Calculated properties

r²SCAN with HSE06 band edges gives Mg on V's site in brannerite-type MgV2O6 (C2/m) an E_ZPL (hole capture, initial charge -1) of 2.51 eV. r²SCAN+rVV10 gives a-Sb17Se83 (remark: a learned potential made the glass) a ⟨CN⟩ of 2.25 and an energy of formation from the elements of -0.00893 eV/atom. HSE12 predicts that Mg2Sc2Cu3 (R-3m) has a calculated band gap of 0.00 eV. r²SCAN+SOC gives conduction electrons in BaZnB2O5 (C2) a S (300 K, doping 1e+18 cm⁻³) of -410 μV/K, a S (300 K, doping 1e+19 cm⁻³) of -219 μV/K and a S (300 K, doping 1e+20 cm⁻³) of -72 μV/K. hybrid DFT (HSE06) gives Cd5SSeTe3 (R3m) a lowest optical phonon frequency at Γ (imaginary shown as negative) of 22.67 1/cm. r²SCAN+U gives CoGeTeO6 (P-31c) a Ge–O nearest-neighbor distance of 1.90 Å, a Te–O nearest-neighbor distance of 1.93 Å and a Co–O nearest-neighbor distance of 2.16 Å. r²SCAN+U predicts that Fr3CaMn2F9 (P-3m1) has a density-of-states mass of conduction electrons of 0.40 m_0, an effective density of states in the conduction band at 300 K of 6.5e+18 cm⁻³, an energy difference from the first conduction band to the next with the same spin of 0.85 eV, a density of states effective mass of holes of 41 m_0, a N_v at 300 K of 6.5e+21 cm⁻³ and a spacing between the uppermost valence band and the next one of like spin of 0.00 eV. DFT (r2SCAN) predicts that TmPdSn (P-62m) has an average partial charge on thulium by Bader partitioning of 1.62 e, an average partial charge on palladium by Bader partitioning of -1.35 e and an average partial charge on tin by Bader partitioning of -0.28 e. DFT (r2SCAN) predicts that Y3Mg2Ga (P-3m1) has a shear modulus of 33.6 GPa, a modulus of elasticity of 82.9 GPa, a Poisson ratio of 0.23, a crystal density of 4.16 g cm⁻³, a bulk modulus under hydrostatic loading of 51.9 GPa and a universal anisotropic index of 1.6. r²SCAN+U predicts that Li3Fe2HP4O14 (P-1) has an electron effective mass m* of 29.00 m_0. DFT (r2SCAN) gives Ni4Rh2Cu3 (C2/m) a Ni–Cu nearest-neighbor distance of 2.47 Å, a NN Ni–Ni separation of 2.47 Å, a Ni–Rh nearest-neighbor distance of 2.52 Å and a Rh–Cu nearest-neighbor distance of 2.53 Å. DFT (r2SCAN) predicts that a small electron polaron in silicon-I (remark: no self-trapped carrier was found) has a polaron stabilization energy of 0.00 eV. r²SCAN+rVV10 gives In31ZrTe16S32 (Cm) (remark: the magnetic order is undecided) a largest atomic magnetic moment of 0.36 Bohr magnetons, a magnetisation μ_0M of 0.00 T and a ferromagnetic stabilization energy relative to the lowest competing magnetic order of 0.0 meV per magnetic atom. DFT (r2SCAN) predicts that CuNiZrTe3 (C2/m) has a Cu 3d electron count per atom (filled states) of 9.8, a mean energy of the filled copper 3d states measured from the Fermi level of -2.80 eV, a Ni 3d electron count per atom (filled states) of 8.9, a mean energy of the filled nickel 3d states measured from the Fermi level of -1.76 eV, a Zr 4d electron count per atom (filled states) of 3.0 and a mean energy of the filled zirconium 4d states measured from the Fermi level of -2.65 eV. hybrid DFT (HSE06) predicts that a tellurium vacancy in Te2O3F2 (P-1) (Wyckoff 2i, at 0.12 0.4 0.22 in direct coordinates) has a transition level (0/4-) above E_v of 2.17 eV and a transition level (0/4-) below E_c of 2.49 eV. r²SCAN shifted to the HSE06 gap gives BaCu(SeO3)2 (C2/c) a static refractive index n(0) of 1.78, an electronic contribution to the dielectric constant of 3.17, a real refractive index (589 nm) of 1.81, a birefringence Δn at long wavelengths of 0.177, a Δn(589 nm) of 0.198 and a ν_d of 37.